Computed values

| Crystal | Symmetry | Method | Result |
|---|---|---|---|
| trigonal AlBaGeH | No. 156 | r²SCAN | electron mass (in the ab plane) 0.28 m_e; electron mass (along c) 1.2 m_e |
| triclinic VHfMg₂O₆ | No. 1 | r2SCAN+U | electron mass (at 13° from [1−11]) 3.3 m_e; electron mass (at 13° from [11−1]) 6.1 m_e; electron mass (at 14° from [1−1−1]) 19 m_e |
| RbAgPtCl6 | P312 | r2SCAN+rVV10 | electron mass (in the ab plane) 7.0 m_e; electron mass (along c) 4.7 m_e |
| HgP | R-3m | r2SCAN+rVV10 | electron mass (in the ab plane) 0.10 m_e; electron mass (along c) 0.22 m_e |
| rhombohedral TaPa₃K₄N₈ | No. 166 | r²SCAN | electron mass (in the ab plane) 4.5 m_e; electron mass (along c) 3.3 m_e |
| monoclinic C₁₂H₁₂Cl₂N₂Pt | No. 15 | r2SCAN+rVV10 | electron mass (at 5° from c) 1.8 m_e; electron mass (at 5° from the normal to the bc plane) 12 m_e; electron mass (along b) 14 m_e |
| monoclinic Al₂SrSiO₆ | No. 15 | r²SCAN | electron mass (along b) 0.47 m_e; electron mass (across that direction) 0.46 m_e |
| monoclinic Mg₂K₂O₃ | No. 14 | r²SCAN | electron mass (at 5° from [10−1]) 0.38 m_e; electron mass (along b) 0.40 m_e; electron mass (along [101]) 0.44 m_e |
| rhombohedral Ac₃CeRb₄O₈ | No. 166 | r2SCAN+U | electron mass (in the ab plane) 0.48 m_e; electron mass (along c) 0.53 m_e |
| 2H-lead iodide | - | r2SCAN+rVV10 | electron mass (in the ab plane) 0.27 m_e; electron mass (along c) 1.6 m_e |
| trigonal BaLiSbCl₆ | No. 149 | r2SCAN+rVV10 | electron mass (in the ab plane) 1.1 m_e; electron mass (along c) 0.81 m_e |
| rhombohedral SnMgLi₂Cl₆ | No. 146 | r²SCAN | electron mass (in the ab plane) 0.94 m_e; electron mass (along c) 2.9 m_e |
| monoclinic PrCe₂Na₃S₆ | No. 12 | r²SCAN | electron mass (normal to the ab plane) 1.1 m_e; electron mass (along a) 1.5 m_e; electron mass (along b) 1.5 m_e |
| hexagonal lithium strontium phosphate | No. 169 | r²SCAN | electron mass (in the ab plane) 0.57 m_e; electron mass (along c) 0.56 m_e |
| Gd3AlCrS7 | P1 | r²SCAN | electron mass (at 25° from the normal to the bc plane) 6.4 m_e; electron mass (at 13° from [1−10]) 8.1 m_e; electron mass (at 14° from the normal to the ab plane) 17 m_e |
| rhombohedral Cr₃InMn₂Se₈ | No. 166 | r²SCAN | electron mass (in the ab plane) 0.44 m_e; electron mass (along c) 0.21 m_e |